DFT results

Q: What does PET-OMat-S (machine-learned potential) give for GeSi₅ (P3m1)?
A: The unit-cell volume (Z = 1) is 125.3 Å³ and the volume per atom is 20.89 Å³.

Task: estimate the PET-OMAD-S (machine-learned potential) result for InAu₂Pd (Fm3̄m).
Answer: unit-cell volume 273.2 Å³ and number of formula units Z 4

Task: estimate the HSEsol result for WMoU₂N₈ (I4/mmm).
Answer: unit-cell volume 252.0 Å³ and number of formula units Z 2

Q: What does MACE-MPA-0 (machine-learned potential) give for CsB₃S₅ (P1)?
A: The unit-cell volume is 219.9 Å³ and the number of formula units Z is 1.

Task: estimate the PET-MAD-S 1.6 (machine-learned potential) result for Al₆GaP₄As₃ (R3m).
Answer: unit-cell volume (hexagonal axes) 902.4 Å³ and number of atoms in the cell 42

Q: What does PBEsol give for CuBaSF (P4/nmm)?
A: The unit-cell volume (Z = 2) is 145.9 Å³.

Q: What does r2SCAN give for Na2YOsO6 (P21/c)?
A: The unit-cell volume (Z = 2) is 250.8 Å³ and the volume per atom is 12.54 Å³.

Task: estimate the PBEsol result for baddeleyite-type TiO₂.
Answer: unit-cell volume (Z = 4) 114.7 Å³

Q: What does SOGGA give for InB₆As₇ (R3)?
A: The unit-cell volume (hexagonal axes) is 633.2 Å³ and the number of formula units Z is 3.

Q: What does r2SCAN give for TiMo5 (C2/m)?
A: The unit-cell volume is 187.2 Å³, the number of atoms in the cell is 12 and the volume per atom is 15.60 Å³.

Q: What does r²SCAN-L give for D022 NbAl3 (I4/mmm)?
A: The unit-cell volume (8 atoms) is 125.2 Å³.

Q: What does LDA give for HgCs₂S₂ (Pbam)?
A: The unit-cell volume is 328.8 Å³ and the number of atoms in the cell is 10.

Task: estimate the SevenNet-0 (machine-learned potential) result for AuK₅CSe (R3m).
Answer: unit-cell volume (hexagonal axes, 24 atoms) 1000 Å³ and volume per atom 41.66 Å³

Q: What does r2SCAN give for MnTc₃Zr₂ (R3̄m)?
A: The unit-cell volume (hexagonal axes) is 303.3 Å³ and the number of formula units Z is 3.

Task: estimate the rVV10 result for GeSb₂Te₄ (R3m).
Answer: unit-cell volume (hexagonal axes) 687.9 Å³ and number of formula units Z 3

Task: estimate the r2SCAN result for Na2Ca(CO3)2 (R-3).
Answer: unit-cell volume (hexagonal axes) 394.0 Å³ and number of atoms in the cell 33

Task: estimate the PBEsol result for RuNiIr₆ (Cmmm).
Answer: unit-cell volume (Z = 2) 217.5 Å³ and volume per atom 13.59 Å³

Q: What does r2SCAN give for PbPd₂La (Fm3̄m)?
A: The unit-cell volume (16 atoms) is 352.5 Å³.

Task: estimate the MACE-MPA-0 (machine-learned potential) result for Ag₃Pd₂ (C2/m).
Answer: unit-cell volume (Z = 2) 168.4 Å³

Q: What does HISS give for Rh5Sn3 (Cmmm)?
A: The unit-cell volume (Z = 2) is 249.0 Å³ and the volume per atom is 15.56 Å³.

Task: estimate the MACE-MPA-0+D3(BJ) (machine-learned potential) result for SrHgO₂ (R3̄m).
Answer: unit-cell volume (hexagonal axes) 247.6 Å³, number of atoms in the cell 12 and volume per atom 20.63 Å³

Task: estimate the PBEsol result for Sn₂N₂S (Immm).
Answer: unit-cell volume (10 atoms) 168.4 Å³ and volume per atom 16.84 Å³

Task: estimate the r2SCAN result for PdMn₄S₈ (C2/m).
Answer: unit-cell volume 464.6 Å³, number of atoms in the cell 26 and volume per atom 17.87 Å³

Task: estimate the r2SCAN result for TiZr₂Al₄O₁₂ (R3̄).
Answer: unit-cell volume (hexagonal axes, 57 atoms) 572.8 Å³ and volume per atom 10.05 Å³